First-principles data

DFT-r2SCAN gives GaSnAsO6 (space group No. 163) a K0 of 222 GPa.
DFT-r2SCAN gives Pb2CuPaS5 (space group No. 36) an average QTAIM charge of Pb of 1.12 e, an average QTAIM charge of Cu of 0.52 e, an average QTAIM charge of Pa of 2.30 e and an average QTAIM charge of S of -1.01 e.
r²SCAN+rVV10 gives BSeCl (space group No. 12) a V/N of 24 Å³ per atom.
r²SCAN+rVV10 with HSE06 band edges predicts that TmNiSb(110) [F-43m] grown on molybdenum ditelluride (0001) [P6_3/mmc] (remark: 4f levels left out) has a valence band offset (TmNiSb relative to MoTe2) of 0.761 eV and a conduction band offset (TmNiSb relative to MoTe2) of -0.0646 eV.
DFT-r2SCAN gives Nb5In3 (space group No. 65) a K0 of 147 GPa.
DFT-r2SCAN predicts that O 1s core-level photoemission in Cs9InO4 (space group No. 140) (reference: IrO2, in space group 136) has a BE relative to EF of 528.97 eV, a core-level shift (CLS) of -1.03 eV, an initial-state component of the XPS chemical shift of -1.65 eV and a relaxation contribution to the binding energy shift of 0.62 eV.
DFT-r2SCAN predicts that Na4SnSi2Se6 (space group C2) has an electron effective mass mn* (density of states) of 1.3 m0, an effective density of states at the conduction band edge at room temperature of 3.5e+19 per cm³, an energy difference between the first and second conduction bands of 0.49 eV, a mh of 1.2 m0, a hole DOS effective mass of 3.0 m0 and an effective density of states for holes at room temperature of 1.3e+20 per cm³.
DFT-PBEsol predicts that MgNiIn (space group I4mm) has a stiffness matrix element C13 of 69.83 GPa, a stiffness matrix element C33 of 75.05 GPa, a stiffness matrix element C44 of 67.77 GPa, an intraband plasma frequency ωp (isotropic average) of 5.444 eV, a Drude ħω_p (ab-plane component) of 5.902 eV and a c-axis Drude plasma frequency of 4.387 eV.
DFT-r2SCAN predicts that AgPdO(AsO4) (space group No. 15) has a density of states at the Fermi level of 0.14 per eV per atom.
r²SCAN+rVV10 shifted to the HSE06 gap predicts that KCuHgS2 (space group No. 13) has a static refractive index n(0) of 2.32, a clamped-ion dielectric permittivity ε(∞) of 5.38, a 589 nm refractive index of 2.48, a static electronic birefringence of 0.152, an optical birefringence at 589 nm of 0.194 and a direct absorption onset at α = 1 μm⁻¹ of 2.99 eV.
PBEsol+DMFT gives the (101) surface of CaCoF4 (space group I41/a) (9.4 Å film) a long-time d-shell moment in the paramagnet (maximum over sites) of 2.941 μB and a maximum instantaneous local moment of a d shell of 2.951 μB.
r²SCAN+U gives the neutral point defect V_O in double perovskite Ca2CrSbO6 (lattice site 4e, (x, y, z) = (0.34, 0.03, 0.25), at the O-rich chemical potential) a formation energy E_f of 4.6 eV.